Within MS2, BaHfN2 (P4/nmm, no. 129) is found to have a unit cell volume of 142.7 Å³, a number of formula units Z of 2 and a volume per atom of 17.83 Å³. CoNi2Cu (P-6m2) was studied in PET-OMat-S (machine-learned potential), where its cell volume equals 44.15 Å³ and its number of atoms in the cell equals 4. CaAgAs (P-62m) was studied in N12-SX, where its conventional cell volume (Z = 3) equals 189.5 Å³. Within WC, BaSn3O4 (P-62c, no. 190) is found to have a conventional cell volume (16 atoms) of 302.3 Å³ and a volume per atom of 18.89 Å³. Within PBEsol, In2AlTe4 (I-42m, no. 121) is found to have a cell volume V of 474.3 Å³ and a number of formula units Z of 2. Within r2SCAN, LiSCN (Pmn21, no. 31) is found to have a volume of the unit cell of 121.8 Å³ and a number of atoms in the cell of 8. CaAuBi2 (P4/nmm, no. 129) was studied in r²SCAN+SOC, where its volume of the conventional unit cell equals 216.5 Å³ and its number of formula units Z equals 2. Within r2SCAN, BeSiAs2 (P-4m2) is found to have a unit cell volume (4 atoms) of 75.68 Å³. NaTlMnCl4 (P21/m, no. 11) was studied in r²SCAN+U+rVV10, where its conventional cell volume equals 376.5 Å³ and its number of atoms in the cell equals 14. LaCeIr4 (R-3m, no. 166) was studied in r2SCAN, where its unit-cell volume (hexagonal axes, Z = 6) equals 674.3 Å³. Within MACE-MPA-0+D3(BJ) (machine-learned potential), InScZnO4 (R3m, no. 160) is found to have a unit cell volume (hexagonal axes, Z = 3) of 269.5 Å³ and a volume per atom of 12.83 Å³. TiZr2Ga2 (P4/mbm, no. 127) was studied in r2SCAN, where its cell volume (Z = 2) equals 189.9 Å³ and its volume per atom equals 18.99 Å³. Ra6YAc(BO3)6 (R-3, no. 148) was studied in PBE0, where its volume of the conventional unit cell (hexagonal axes, Z = 3) equals 1519 Å³. LaCd2SiN (Cmcm, no. 63) was studied in MS1, where its volume of the unit cell (Z = 4) equals 396.1 Å³. RuNi2Si4 (R-3m, no. 166) was studied in MACE-MPA-0 (machine-learned potential), where its volume of the unit cell (hexagonal axes, Z = 3) equals 284.7 Å³. ordered Ga0.5Al0.5P (P-4m2, no. 115) was studied in PBE, where its unit cell volume (4 atoms) equals 83.46 Å³.